DFT results

Q: What does DFT (r2SCAN) give for orthorhombic La6Al2Sn [Immm, No. 71]?
A: The net spin magnetic moment including spin–orbit interaction is 0.72 μB per formula unit.